Calculated properties

Stillinger-Weber (force field) gives CdZn3Se4 (space group P-4m2) a volume of 23.9 A^3/atom. r²SCAN+U gives GaMn₂YSr₂O₇ (space group Ima2) a volume of 14.0 A^3/atom. r2SCAN meta-GGA gives Mg₄In₂O₈ (space group P1) a volume of 10.8 A^3/atom. r2SCAN meta-GGA gives Ca2YPd9 (space group P4/mmm) a volume of 17.1 A^3/atom. r²SCAN+rVV10 gives IrLa₄Te₂S (space group P2/m) a volume of 30.1 A^3/atom. r²SCAN+rVV10 gives LaK₂CsBr₆ (space group R3) a volume of 41.5 A^3/atom. r2SCAN meta-GGA predicts that SnNi₂Ce (space group Pmma) has a volume of 18.9 A^3/atom. r2SCAN meta-GGA gives Pr2NdSi2 (space group P4/mbm) a volume of 27.0 A^3/atom.